First-principles data

Compound & Symmetry & Case & Functional & Cutoff frequency for 50% of the phonon heat transport in 100 nm grains [cm^-1] & Cutoff frequency for 90% of the phonon heat transport in 100 nm grains [cm^-1] \\
\hline
SrAl$_2$(P$_2$O$_7$)$_2$ & P$\bar{1}$, no. 2 & at 600 K & DFT-r2SCAN & 145 & 518 \\
Cs$_2$ZrSe$_3$ & Cmcm, no. 63 & at 300 K & r2SCAN+rVV10 & 110 & 229 \\
BeCdSi$_2$P$_4$ & I$\bar{4}$, no. 82 & at 600 K & DFT-r2SCAN & 90 & 239 \\
BaGaAlS$_4$ & P4/nbm, no. 125 & at 300 K & r2SCAN+rVV10 & 88 & 208 \\
Cr2(PO4)I & P21/c & at 300 K & r2SCAN+U & 116 & 291 \\
Ni$_6$O$_7$ & P$\bar{1}$, no. 2 & at 600 K & r2SCAN+U & 92 & 204 \\
Zn$_2$Ni$_3$O$_8$ & C2/m, no. 12 & at 600 K & r2SCAN+U & 89 & 321 \\
Ba2AlGeP & P21/m & at 600 K & r2SCAN+rVV10 & 46 & 116 \\
RbEuSiS$_4$ & P2$_1$2$_1$2$_1$, no. 19 & at 600 K & r2SCAN+rVV10 & 31 & 66 \\
LaMoO4 & Cmcm & at 600 K & r2SCAN+U & 78 & 535 \\
MnCrVS$_4$ & Cm, no. 8 & at 600 K & DFT-r2SCAN & 72 & 162 \\
α-Zr$_2$O(PO$_4$)$_2$ & C2/m, no. 12 & at 300 K & DFT-r2SCAN & 79 & 201 \\